Computed values

Zr2Se [Pnnm] was studied in r2SCAN, where its CIE L* equals 77, its CIELAB a* equals 0.00, its CIE 1976 b* coordinate equals 3 and its C* equals 3. Within HSEsol, tetragonal Fe2B is found to have an enthalpy of formation of -0.20 eV atom⁻¹. When Fe2B (I4/mcm) is measured, the formation enthalpy is -71.13 kJ/mol (298 K). Within HSE06, trigonal RbGaVF6 [P312, no. 149] is found to have a magnitude of the largest V magnetic moment within atomic spheres of 2.29 μB. Within r2SCAN, tetragonal SrIr2As2 [I4/mmm, no. 139] is found to have a compression modulus of 98 GPa. Within r2SCAN, Y2ScGa6 [P6/mmm] is found to have a calculated band gap of 0.00 eV. Within SOGGA, tetragonal AuGaTe2 [I-42d, no. 122] is found to have an elastic stiffness constant C44 of 27.56 GPa, a Poisson's ratio from the Hill-averaged bulk and shear moduli of 0.340, a longitudinal sound velocity v_l (polycrystalline) of 3.372 km/s, an isotropic aggregate V_S of 1.659 km/s and an elastic Debye temperature θ_D of 180.4 K. tetragonal CoZn [P4/mmm, no. 123] was studied in the RPA on formation and cohesion (on r2SCAN's orbitals), where its E_coh (RPA) equals 2.63 eV atom⁻¹. orthorhombic Mg2GaTaN4 [Pmn2_1, no. 31] was studied in r2SCAN, where its electric field gradient V_zz at Mg equals -0.83 ×10²¹ V/m², its (V_xx − V_yy)/V_zz at the Mg site equals 0.53, its magnitude of the Mg quadrupole coupling constant equals 3.98 MHz, its frequency of the uppermost Mg NQR line equals 1.14 MHz, its electric field gradient V_zz at Ga equals -1.65 ×10²¹ V/m² and its (V_xx − V_yy)/V_zz at the Ga site equals 0.66.